Within DFT (PBEsol), neutral antisite scandium on the potassium sublattice (site 1 of 2) in K$_{3}$ScCl$_{6}$ (No. 148) (30-atom supercell, referenced to the pure elements) is found to have a formation energy of 2.24 eV.

A neutral vacant scandium site (site 1 of 2) in YSc$_{2}$In$_{3}$N$_{6}$ (No. 8) (24-atom supercell, referenced to the pure elements) was studied in WC (remark: doubtful: it includes the strain energy of another functional's geometry), where its formation energy equals 9.33 eV.

Within HSE06 hybrid DFT, a neutral vacant indium site in La$_{2}$Sc$_{2}$In$_{2}$O (No. 139) (35-atom supercell, referenced to the pure elements) (remark: doubtful: it includes the strain energy of another functional's geometry) is found to have a formation energy of 3.21 eV.

A neutral Mg vacancy in BiMg2VO6 (Cmcm) (Mg-rich) was studied in r2SCAN meta-GGA, where its formation energy equals 9.27 eV.

A neutral vacant rubidium site in ordered Rb$_{0.5}$Li$_{0.5}$Cl (No. 129) (32-atom supercell, referenced to the pure elements) was studied in SevenNet-0 (machine-learned potential), where its formation energy equals 3.39 eV.

Within r2SCAN meta-GGA, a neutral O vacancy in ZnSb2O4 (P42/mbc) (site 8g at 0.18 0.68 0.25, O-rich) is found to have a formation energy of 3.68 eV.

A neutral vacant oxygen site in K$_{3}$YIr$_{6}$O$_{19}$ (No. 146) (O-rich conditions) was studied in r2SCAN meta-GGA, where its formation energy equals -0.07 eV.

A neutral vacant platinum site (next to 10 Ni and 2 Pt) in Pt$_{3}$Ni$_{5}$ (No. 65) (32-atom supercell, Pt-rich conditions) was studied in r2SCAN+rVV10 (remark: doubtful: it includes the strain energy of another functional's geometry), where its formation energy equals 2.04 eV.

Neutral antisite platinum on the manganese sublattice in Mn$_{2}$PtNi$_{5}$ (No. 55) (32-atom supercell, referenced to the pure elements) was studied in DFT (PBEsol), where its formation energy equals 0.67 eV.

Within MS-PBEl, a neutral Ge-on-Hf antisite (site 2 of 2) in Hf3GeO8 (P2/m) (24-atom cell, from the pure elements) (remark: doubtful: it includes the strain energy of another functional's geometry) is found to have a formation energy of 6.30 eV.

A neutral Sn vacancy in RuZnSn4 (I4/mcm) (24-atom cell, from the pure elements) was studied in DFT (PBEsol), where its formation energy equals 1.15 eV.

Within r2SCAN meta-GGA, a neutral vacant nickel site in Ti$_{2}$Ni (No. 227) (Ni-rich conditions) is found to have a formation energy of 1.68 eV.